DFT results

VMoGaC [#164] / r2SCAN / permittivity at 633 nm (ε1) 5.0 / permittivity at 633 nm (ε2) 19
YTeBr [#59] / r2SCAN+rVV10 / energy above hull 17 meV/atom / cohesive energy 4.64 eV/atom / density 4.74 g/cm³ / formation energy with spin-orbit coupling -1.859 eV/atom
1L GaTe in contact with TiTe2 / r2SCAN+rVV10 with HSE06 band edges (remark: this method failed a lab check: a barrier's change between two contacts, against spectra) / electron barrier 1.31 eV / hole barrier 0.810 eV
CdMnTeO6 [#149] / r2SCAN+U / shear modulus 59 GPa / Young's modulus 155 GPa